At the PBEsol+SOC level, CuEuGe3 (I4mm, #107) (remark: another spin order may be lower) shows a magnetic moment per formula unit of 6.82 μB.

At the AM05 level, FeO3Sb (R3c, #161) (remark: not the ground state) shows a magnetic moment of 4.90 μB per formula unit.

According to BLYP, BaMn2Sb2 (I4/mmm) (remark: in its own antiferromagnetic order) has a total spin moment of 0.00 μB/formula unit.

According to r2SCAN, Cs2NaO12Pu3 (R-3m, #166) has a M_tot per f.u. of 1.00 Bohr magnetons.

At the r2SCAN+U+rVV10 level, Cu3O4Si (I-42m, #121) shows a M_tot per f.u. of 0.00 Bohr magnetons.

According to r2SCAN, Mn2SiTi (Fm-3m, #225) has a total spin moment per formula unit of 2.0 μB.

At the PBEsol level, S5Sc6 (C2/m, #12) shows a total spin moment per formula unit of 0.00 μB.

According to r2SCAN, Cr4LiNi3O12 (Im-3, #204) (remark: another spin order may be lower) has a net moment per formula unit of 13.0 μB.

At the optB86b-vdW level, 4H-tin(IV) sulfide shows a magnetic moment per formula unit of 0.00 μB.

At the r2SCAN+U level, IrNiO3 (P-1, #2) shows a total moment μ_tot of 0.00 μB per formula unit.

At the PBEsol level, CoF6Sb (R-3, #148) (remark: other calculations of this phase find no net moment) shows a total magnetic moment of 2.80 μB/formula unit.

According to r2SCAN, AlBO3 (aluminium orthoborate) (Cc, #9) has a total spin moment of 0.00 μB per formula unit.